{"formula": "cubic Cr4CuGaTe8", "sg": "F-43m", "xc": "r2SCAN+rVV10", "Cu-site Vzz [×10²¹ V/m²]": 0.00, "Ga-site Vzz [×10²¹ V/m²]": 0.00, "Cr-site Vzz [×10²¹ V/m²]": -1.22, "electric field gradient asymmetry η at the chromium nucleus": 0.00, "magnitude of e²qQ/h at the Cr site [MHz]": 4.41, "highest zero-field quadrupole resonance frequency of the Cr nuclei [MHz]": 2.20}
{"formula": "monoclinic La2LiO6Ta", "sg": "P2_1/c", "case": "temperature: 300 K", "xc": "r²SCAN", "a-axis lattice thermal conductivity [W/(m·K)]": 2.3, "lattice thermal conductivity along the b axis [W/(m·K)]": 1.7, "c-axis phonon thermal conductivity kph [W/(m·K)]": 2.3}
{"formula": "monoclinic InSTe", "sg": "P2_1/c", "xc": "r2SCAN+rVV10", "remark": "has imaginary modes; may be too low, without LO-TO splitting", "frequency of the highest phonon mode [1/cm]": 326}
{"formula": "Cs24Sn7Sb2Te23", "sg": "P1", "xc": "HSEsol", "theoretical electronic band gap Eg with SOC included [eV]": 0.56, "ρ [g/cm^3]": 4.65, "E_hull (compound itself excluded from the hull) [meV/atom]": 26}
{"formula": "6H-Ba4O9Ta2", "sg": "P6_3/m", "case": "Cs_Ba (site 2 of 3), 1 out of 8", "xc": "r²SCAN", "unit-cell edge length a [Å]": 6.102, "c [Å]": 17.46, "average distance from the impurity site to the 6 nearest atoms [Å]": 3.006, "lattice volume change on a per-atom basis [%]": 5.876}
{"formula": "orthorhombic Hf2N2S", "sg": "Immm", "xc": "r²SCAN", "average partial charge on hafnium by Bader partitioning [e]": 2.41, "average partial charge on nitrogen by Bader partitioning [e]": -1.75, "average partial charge on sulfur by Bader partitioning [e]": -1.32}
{"formula": "tetragonal MgP3Pd4Sr2", "sg": "P-4m2", "xc": "r²SCAN", "magnitude of e²qQ/h at the Mg site [MHz]": 1.80, "highest zero-field quadrupole resonance frequency of the Mg nuclei [MHz]": 0.539}
{"formula": "tetragonal Ba2FrNb3O10", "sg": "P4/mmm", "xc": "r²SCAN", "electron effective mass mn* (density of states) [m₀]": 0.88, "effective density of states at the conduction band edge at 300 K [cm⁻³]": 2.1e+19, "gap to the next-higher conduction band [eV]": 0.54, "hole mass [m₀]": 1.9, "density of states effective mass of holes [m₀]": 3.6, "NV (300 K) [cm⁻³]": 1.7e+20}
{"formula": "La2Rh3ZnGa4", "sg": "P-4m2", "xc": "r²SCAN", "unscreened free-electron (Drude) plasma energy [eV]": 4.12, "smallest eigenvalue of the unscreened plasma frequency tensor [eV]": 2.70, "energy of the lowest-lying plasmon [eV]": 13.23, "−ε′/ε″ (633 nm)": 0.25, "solar absorptivity of the opaque material [%]": 36, "luminous transmittance of a 10 nm thick film [%]": 26}
{"formula": "tetragonal AlMg2NaSe4", "sg": "I-42m", "xc": "PBEsol", "theoretical direct band gap [eV]": 2.425}
{"formula": "cubic Cl4Si", "sg": "I-43m", "case": "at 2 gigapascals", "xc": "PBEsol+D3(BJ)", "electron band mass [m₀]": 3.67}
{"formula": "orthorhombic H6K4Ra", "sg": "Cmcm", "xc": "r²SCAN", "3p orbital population per K atom (occupied states)": 6.0, "VBM-referenced center of mass of the occupied K 3p partial DOS [eV]": -12.95, "1s orbital population per H atom (occupied states)": 1.6, "VBM-referenced center of mass of the occupied H 1s partial DOS [eV]": -0.51}
{"formula": "double perovskite InO6Sr2Ta", "case": "neutral v_Sr, at the Sr-rich extreme", "xc": "r²SCAN", "formation energy of the unrelaxed defect [eV]": 10.89, "ΔM_tot [μB]": 2}
{"formula": "cubic Br8CdK6", "sg": "Fm-3m", "xc": "r2SCAN+rVV10", "ρ [g/cm^3]": 3.02, "E_hull (compound itself excluded from the hull) [meV/atom]": 18, "cohesive energy per atom [eV atom⁻¹]": 3.03}
{"formula": "hexagonal Fe2Zn3Zr3", "sg": "P-62m", "xc": "r²SCAN", "elastic shear modulus [GPa]": 49.1, "Young's modulus (Y) [GPa]": 128, "Poisson's ratio": 0.30, "ρ [g/cm^3]": 7.06, "bulk modulus B [GPa]": 107, "universal anisotropy index A^U": 0.54}
{"formula": "trigonal BiO6ScTe", "sg": "P-31c", "xc": "r2SCAN shifted to the HSE06 gap", "index of refraction at 589 nm for light polarized perpendicular to the c-axis": 2.18, "n (E ∥ c, λ = 589 nm)": 2.14}
{"formula": "CuAl/AlGaAs2(001) Schottky contact", "xc": "r²SCAN", "interfacial energy σ [J m-2]": 0.96}
{"formula": "In3S", "sg": "R-3m", "xc": "r2SCAN+rVV10", "formation energy per atom [eV atom⁻¹]": -0.29}
{"formula": "trigonal ErH3(10-10) surface", "sg": "P-3c1", "case": "H-terminated, with ErH2 beneath", "xc": "r²SCAN", "isotropic surface stress f (tensile positive) [N/m]": 0.2}
{"formula": "Tl3SrGa3I8", "sg": "R-3m", "xc": "r2SCAN+rVV10", "Ga-site Vzz [×10²¹ V/m²]": 0.177, "electric field gradient asymmetry η at the gallium nucleus": 0.37, "magnitude of e²qQ/h at the Ga site [MHz]": 0.733, "highest zero-field quadrupole resonance frequency of the Ga nuclei [MHz]": 0.375}
{"formula": "tetragonal Cd4MgSe5", "sg": "I-4", "case": "N_Se, 8g position, fractional coordinates 0.1, 0.8, 0.76, growth environment where the defect forms most readily", "xc": "r2SCAN+rVV10 with HSE06 band edges", "energy of defect formation with the Fermi level at the gap centre [eV]": 2.74}
{"formula": "WP4", "sg": "C2/c", "case": "Te substituting for P (next to 2 P and 2 W), 1 in 24", "xc": "HSE12", "near-Fermi-level density of states (DOS, window half-width ≈ 0.4 eV) [states/eV per atom]": 0.134}
{"formula": "cubic NiSnZn", "sg": "F-43m", "xc": "r²SCAN", "plasma frequency [eV]": 8.03, "Fermi velocity vF (rms) [×10⁵ m/s]": 10.0, "figure of merit ρ0λ [×10⁻¹⁶ Ω m²]": 7.71}
{"formula": "monoclinic FeKSe3Zr", "sg": "P2_1/m", "xc": "HSE06", "theoretical energy gap [eV]": 0.87}